Computed values

We ran SCAN+rVV10 on zircon lutetium orthovanadate and found that its unit cell volume is 302.9 Å³ and its number of formula units Z is 4. We ran MACE-MPA-0 (machine-learned potential) on defect stannite zinc indium selenide (space group I4̄2m) and found that its volume of the unit cell is 403.8 Å³ and its number of formula units Z is 2. We ran r2SCAN+rVV10 on MgAgGa₃Bi₄ (space group P4̄3m) and found that its unit cell volume (9 atoms) is 275.4 Å³ and its volume per atom is 30.60 Å³. We ran DFT (r2SCAN) on K2Mg2Zn15 (space group R-3m) and found that its unit cell volume (hexagonal axes) is 989.5 Å³, its number of formula units Z is 3 and its volume per atom is 17.36 Å³. We ran DFT (PBEsol) on TaNbV₂C₃ (space group R3m) and found that its cell volume V (hexagonal axes, Z = 3) is 229.3 Å³ and its volume per atom is 10.92 Å³. When YCu₂ScTe₄ (space group P2/m) is calculated with hybrid DFT (HSE06), the volume of the conventional unit cell is 221.0 Å³ and the number of formula units Z is 1. When TaW2Mo5 (space group I4/mmm) is calculated with TM, the conventional cell volume (16 atoms) is 254.1 Å³. When InTi2O5 (space group P2/m) is calculated with revTPSS, the volume of the conventional unit cell is 426.6 Å³ and the number of formula units Z is 4. When Al2InGa9N12 (space group Cm) is calculated with SevenNet-0 (machine-learned potential), the unit-cell volume is 568.3 Å³ and the number of formula units Z is 2. We ran rVV10 on AgSbAsF₁₂ (space group P1) and found that its unit cell volume is 209.8 Å³ and its number of formula units Z is 1. When KAg₂BS₃ (space group P1̄) is calculated with r2SCAN+rVV10, the unit cell volume is 288.5 Å³ and the number of formula units Z is 2. When K₃Ag₃As₂ (space group R3̄m) is calculated with DFT (r2SCAN) (remark: doubtful: two programs disagree under PBEsol), the unit-cell volume (hexagonal axes) is 663.5 Å³ and the number of formula units Z is 3. When MgCdSnS₃ (space group P3m1) is calculated with r2SCAN-L, the unit cell volume is 125.2 Å³ and the number of formula units Z is 1. We ran r2SCAN+U on Na₃CoO(CO₃)₂ (space group P1̄) and found that its unit-cell volume is 154.0 Å³ and its number of formula units Z is 1. When BPON2 (space group P21) is calculated with DFT (r2SCAN), the volume of the unit cell is 91.30 Å³ and the number of formula units Z is 2. We ran DFT (PBEsol) on Ga3Bi3TeSe5 (space group Cm) and found that its unit cell volume (24 atoms) is 619.4 Å³. We ran PET-OMat-S (machine-learned potential) on Fe₃NiB₂ (space group Fmm2) and found that its unit-cell volume is 215.9 Å³ and its number of atoms in the cell is 24. We ran DFT (PBEsol) on LaGaSn (space group P6/mmm) and found that its cell volume V (6 atoms) is 155.3 Å³. We ran DFT (PBEsol) on Ta₂Co₃Cu (space group R3̄m) and found that its unit-cell volume (hexagonal axes, Z = 3) is 223.9 Å³. When Zr₂Pd₂InBi (space group I4̄2d) is calculated with DFT (r2SCAN), the cell volume (24 atoms) is 530.6 Å³. When SnSi₃ (space group Cm) is calculated with CAM-B3LYP, the cell volume is 373.1 Å³ and the number of formula units Z is 4. We ran DFT (r2SCAN) on Ta₃V₅Ru₁₆ZnSi₇ (space group I4̄m2) and found that its cell volume is 856.3 Å³, its number of formula units Z is 2 and its volume per atom is 13.38 Å³. When Ta₂O₅ (tantalum pentoxide) (space group I4/mmm) is calculated with DFT-LDA, the unit cell volume is 255.9 Å³ and the number of atoms in the cell is 14. We ran PET-OMAD-S (machine-learned potential) on Ru₃RhAl₄ (space group I4/mmm) and found that its unit cell volume is 209.8 Å³, its number of atoms in the cell is 16 and its volume per atom is 13.11 Å³. When NiSiO₄ (space group P1̄) is calculated with r2SCAN+U, the cell volume V (24 atoms) is 276.0 Å³. When Zn3CoTaN4 (space group Pm) is calculated with DFT (r2SCAN), the volume of the conventional unit cell is 1036 Å³ and the number of formula units Z is 8. When Sc5Ge2Bi2 (space group Cmce) is calculated with DFT (r2SCAN), the unit-cell volume is 820.8 Å³ and the number of formula units Z is 4. We ran PET-OMat-S (machine-learned potential) on B2 PdTi (space group Pm-3m) and found that its unit cell volume (2 atoms) is 31.98 Å³. We ran DFT (r2SCAN) on ceria (CeO₂) (space group Fm3̄m) and found that its unit cell volume is 160.7 Å³ and its number of formula units Z is 4. When MgZnIn₄Ge₂N₈ (space group Pm) is calculated with r2SCANh, the cell volume V is 213.9 Å³ and the number of formula units Z is 1. When Ag₃AuTeSe (space group R3) is calculated with DFT (r2SCAN), the conventional cell volume (hexagonal axes, 18 atoms) is 432.3 Å³. When Hf₁₀NiPd (space group C2/m) is calculated with SevenNet-0 (machine-learned potential) (remark: doubtful: it relaxed to a cell whose proportions differ from the given one's by over 8%), the unit cell volume is 496.5 Å³ and the number of atoms in the cell is 24.